Calculated properties

Crystal, Symmetry, Functional, Photon energy at which the direct absorption coefficient reaches 1 μm⁻¹ [eV], Computed onset–gap separation (E_onset − E_gap) [eV], Photon energy at which the direct absorption coefficient reaches 10 μm⁻¹ [eV], α_dir(589 nm) [per μm], Ideal solar cell efficiency for a 0.5 μm thick absorber with direct absorption only [%]
YNiSO7H3, #62, r²SCAN+U shifted to the HSE06 gap, 5.82, 0.12, 7.16, 0.00, 0.0